DFT results

We ran r2SCAN+rVV10 on SrNiSb (space group C2/m, no. 12) and found that its Im ε_inter at ħω = 3 eV is 6.2 and its Im ε_inter at ħω = 5 eV is 5.3.
When Y3Ni2Zn4 (space group C2/m, no. 12) is calculated with r²SCAN, the Im ε_inter at ħω = 3 eV is 6.7 and the Im ε_inter at ħω = 5 eV is 5.8.
When SrPt2Si2 (space group P4/nmm, no. 129) is calculated with r²SCAN, the Im ε_inter at ħω = 0.5 eV is 50, the Im ε_inter at ħω = 0.75 eV is 50, the Im ε_inter at ħω = 1 eV is 41, the Im ε_inter at ħω = 1.25 eV is 29, the Im ε_inter at ħω = 1.5 eV is 21 and the Im ε_inter at ħω = 2 eV is 12.
We ran r2SCAN+rVV10 on Ca2As (space group Fm-3m, no. 225) and found that its Im ε_inter at ħω = 3 eV is 3.6 and its Im ε_inter at ħω = 5 eV is 5.4.
We ran r²SCAN on In6SnBi (space group P4/mmm, no. 123) and found that its Im ε_inter at ħω = 3 eV is 8.2 and its Im ε_inter at ħω = 5 eV is 1.6.
We ran r²SCAN on RhPt2B (space group Pmmn, no. 59) and found that its Im ε_inter at ħω = 3 eV is 11 and its Im ε_inter at ħω = 5 eV is 7.1.
We ran r2SCAN+rVV10 on MnTaS4 (space group C2/m, no. 12) and found that its Im ε_inter at ħω = 3 eV is 7.6 and its Im ε_inter at ħω = 5 eV is 6.3.
We ran r²SCAN on MgAg7 (space group Fm-3m, no. 225) and found that its Im ε_inter at ħω = 0.5 eV is 23, its Im ε_inter at ħω = 0.75 eV is 6.5, its Im ε_inter at ħω = 1 eV is 3.1, its Im ε_inter at ħω = 1.25 eV is 1.9, its Im ε_inter at ħω = 1.5 eV is 1.4 and its Im ε_inter at ħω = 2 eV is 1.1.
When Mg5PdAu2 (space group Pbam, no. 55) is calculated with r²SCAN, the Im ε_inter at ħω = 3 eV is 5.6 and the Im ε_inter at ħω = 5 eV is 2.9.
We ran r²SCAN on Ta3Nb4Rh (space group P4/mmm) and found that its Im ε_inter at ħω = 0.5 eV is 115, its Im ε_inter at ħω = 0.75 eV is 72, its Im ε_inter at ħω = 1 eV is 54, its Im ε_inter at ħω = 1.25 eV is 48, its Im ε_inter at ħω = 1.5 eV is 32 and its Im ε_inter at ħω = 2 eV is 22.
We ran r²SCAN on LaAuAl4Ge2 (space group R-3m, no. 166) and found that its Im ε_inter at ħω = 3 eV is 15 and its Im ε_inter at ħω = 5 eV is 9.9.
When Rh2GaAl8 (space group C2/m) is calculated with r²SCAN, the Im ε_inter at ħω = 0.5 eV is 48, the Im ε_inter at ħω = 0.75 eV is 41, the Im ε_inter at ħω = 1 eV is 37, the Im ε_inter at ħω = 1.25 eV is 32, the Im ε_inter at ħω = 1.5 eV is 30 and the Im ε_inter at ħω = 2 eV is 34.
We ran r²SCAN on Sc2CS (space group P6_3/mmc, no. 194) and found that its Im ε_inter at ħω = 0.5 eV is 0.00, its Im ε_inter at ħω = 0.75 eV is 0.77, its Im ε_inter at ħω = 1 eV is 5.5, its Im ε_inter at ħω = 1.25 eV is 5.7, its Im ε_inter at ħω = 1.5 eV is 5.9 and its Im ε_inter at ħω = 2 eV is 8.7.
We ran r2SCAN+rVV10 on As (space group P-3m1, no. 164) and found that its Im ε_inter at ħω = 0.5 eV is 0.00, its Im ε_inter at ħω = 0.75 eV is 0.00, its Im ε_inter at ħω = 1 eV is 0.01, its Im ε_inter at ħω = 1.25 eV is 0.07, its Im ε_inter at ħω = 1.5 eV is 0.84 and its Im ε_inter at ħω = 2 eV is 3.7.
We ran r²SCAN on Er3InN (space group Pm-3m, no. 221) and found that its Im ε_inter at ħω = 0.5 eV is 0.00, its Im ε_inter at ħω = 0.75 eV is 0.00, its Im ε_inter at ħω = 1 eV is 0.00, its Im ε_inter at ħω = 1.25 eV is 4.1, its Im ε_inter at ħω = 1.5 eV is 14 and its Im ε_inter at ħω = 2 eV is 26.
When Ag4Au2Ga (space group Cmmm, no. 65) is calculated with r²SCAN, the Im ε_inter at ħω = 0.5 eV is 74, the Im ε_inter at ħω = 0.75 eV is 62, the Im ε_inter at ħω = 1 eV is 42, the Im ε_inter at ħω = 1.25 eV is 33, the Im ε_inter at ħω = 1.5 eV is 19 and the Im ε_inter at ħω = 2 eV is 11.
We ran r²SCAN on Y2Pt4ZnSi3 (space group P-4m2) and found that its Im ε_inter at ħω = 0.5 eV is 66, its Im ε_inter at ħω = 0.75 eV is 40, its Im ε_inter at ħω = 1 eV is 26, its Im ε_inter at ħω = 1.25 eV is 18, its Im ε_inter at ħω = 1.5 eV is 15 and its Im ε_inter at ħω = 2 eV is 11.
We ran r²SCAN on NiPdP (space group P4/nmm, no. 129) and found that its Im ε_inter at ħω = 0.5 eV is 105, its Im ε_inter at ħω = 0.75 eV is 41, its Im ε_inter at ħω = 1 eV is 15, its Im ε_inter at ħω = 1.25 eV is 16, its Im ε_inter at ħω = 1.5 eV is 12 and its Im ε_inter at ħω = 2 eV is 9.4.
When Ru3Ir5 (space group Pmm2) is calculated with r²SCAN, the Im ε_inter at ħω = 0.5 eV is 162, the Im ε_inter at ħω = 0.75 eV is 69, the Im ε_inter at ħω = 1 eV is 46, the Im ε_inter at ħω = 1.25 eV is 44, the Im ε_inter at ħω = 1.5 eV is 39 and the Im ε_inter at ħω = 2 eV is 38.
When EuPd3 (space group Pm-3m, no. 221) is calculated with r²SCAN, the Im ε_inter at ħω = 0.5 eV is 14, the Im ε_inter at ħω = 0.75 eV is 28, the Im ε_inter at ħω = 1 eV is 13, the Im ε_inter at ħω = 1.25 eV is 7.8, the Im ε_inter at ħω = 1.5 eV is 12 and the Im ε_inter at ħω = 2 eV is 16.
When LaMg4Pt2 (space group P4_2/mnm, no. 136) is calculated with r²SCAN, the Im ε_inter at ħω = 3 eV is 8.2 and the Im ε_inter at ħω = 5 eV is 5.0.
When Y2Pt4Zn3Ga (space group P-4m2, no. 115) is calculated with r²SCAN, the Im ε_inter at ħω = 3 eV is 8.3 and the Im ε_inter at ħω = 5 eV is 6.0.
When MnFeNiSi (space group F-43m) is calculated with r²SCAN, the Im ε_inter at ħω = 0.5 eV is 26, the Im ε_inter at ħω = 0.75 eV is 13, the Im ε_inter at ħω = 1 eV is 11, the Im ε_inter at ħω = 1.25 eV is 11, the Im ε_inter at ħω = 1.5 eV is 13 and the Im ε_inter at ħω = 2 eV is 24.
When Ba2AgIn3Sn4 (space group P-4m2) is calculated with r²SCAN, the Im ε_inter at ħω = 3 eV is 16 and the Im ε_inter at ħω = 5 eV is 4.7.
When Ba3Mg4Ag2 (space group C2/m, no. 12) is calculated with r²SCAN, the Im ε_inter at ħω = 3 eV is 5.6 and the Im ε_inter at ħω = 5 eV is 2.3.
When HfRh2Pt (space group P4/mmm, no. 123) is calculated with r²SCAN, the Im ε_inter at ħω = 0.5 eV is 15, the Im ε_inter at ħω = 0.75 eV is 35, the Im ε_inter at ħω = 1 eV is 36, the Im ε_inter at ħω = 1.25 eV is 29, the Im ε_inter at ħω = 1.5 eV is 28 and the Im ε_inter at ħω = 2 eV is 15.
When Sr3Pd2Si4 (space group C2/m, no. 12) is calculated with r²SCAN, the Im ε_inter at ħω = 0.5 eV is 31, the Im ε_inter at ħω = 0.75 eV is 24, the Im ε_inter at ħω = 1 eV is 11, the Im ε_inter at ħω = 1.25 eV is 9.9, the Im ε_inter at ħω = 1.5 eV is 13 and the Im ε_inter at ħω = 2 eV is 11.
We ran r²SCAN on ScNiAl4 (space group Cmcm, no. 63) and found that its Im ε_inter at ħω = 0.5 eV is 59, its Im ε_inter at ħω = 0.75 eV is 37, its Im ε_inter at ħω = 1 eV is 36, its Im ε_inter at ħω = 1.25 eV is 34, its Im ε_inter at ħω = 1.5 eV is 34 and its Im ε_inter at ħω = 2 eV is 27.
We ran r²SCAN on Sr2Cu4AuSb3 (space group P-4m2, no. 115) and found that its Im ε_inter at ħω = 0.5 eV is 27, its Im ε_inter at ħω = 0.75 eV is 16, its Im ε_inter at ħω = 1 eV is 19, its Im ε_inter at ħω = 1.25 eV is 19, its Im ε_inter at ħω = 1.5 eV is 15 and its Im ε_inter at ħω = 2 eV is 15.
We ran r²SCAN on Pd6Zn2As (space group P4_2/mnm, no. 136) and found that its Im ε_inter at ħω = 0.5 eV is 89, its Im ε_inter at ħω = 0.75 eV is 50, its Im ε_inter at ħω = 1 eV is 27, its Im ε_inter at ħω = 1.25 eV is 22, its Im ε_inter at ħω = 1.5 eV is 21 and its Im ε_inter at ħω = 2 eV is 18.
We ran r²SCAN on LiMgPdSn (space group F-43m, no. 216) and found that its Im ε_inter at ħω = 3 eV is 19 and its Im ε_inter at ħω = 5 eV is 6.2.
When VMoSi (space group P-62m, no. 189) is calculated with r²SCAN, the Im ε_inter at ħω = 3 eV is 23 and the Im ε_inter at ħω = 5 eV is 11.